Calculated properties

Cr3SnO8 (P2) by HSE06 (remark: another spin order may be lower) -> magnetic moment 6.0 μB/formula unit
calcite-type magnesium carbonate by HSE06 -> net magnetic moment 0.00 μB/formula unit
LaCo3B (Imma) by r²SCAN -> total magnetization per formula unit 3.6 μB
KZnVF6 (Imma) by r²SCAN (remark: another spin order may be lower) -> total spin moment 2.00 μB/formula unit
KCuAl2Te4 (Ama2) by r²SCAN+rVV10 -> net magnetic moment 0.00 μB/formula unit
Th3Pd6As5 (Pmmn) by r²SCAN -> net magnetic moment 0.00 μB per formula unit
Sc2GeTe (R-3m) by r²SCAN+rVV10 -> magnetic moment 0.00 μB per formula unit
PbVO2H (P4/mmm) by SOGGA (remark: not the ground state) -> total magnetic moment per formula unit 0.95 μB
NaY3Se4 (R-3m) by r²SCAN -> magnetic moment per formula unit 0.00 μB
VWTc2 (Fm-3m) by PBEsol -> magnetic moment 0.00 μB per formula unit
NiFeCrO4 spinel (P4_122) by r²SCAN+U -> total spin moment 0.00 μB per formula unit
K2Zn2O3 (P2_1/c) by r²SCAN -> net magnetic moment 0.00 μB/formula unit
Be2Si (Fm-3m) by LAK -> net magnetic moment 0.00 μB per formula unit
Ca3Ta2Nb4O12 (Pmm2) by PBEsol -> total spin moment per formula unit 0.00 μB
La2Ag5Al5 (Pmmm) by r²SCAN -> magnetic moment 0.00 μB/formula unit
SrCrO2 (Cmcm) by r²SCAN -> magnetic moment per formula unit 0.00 μB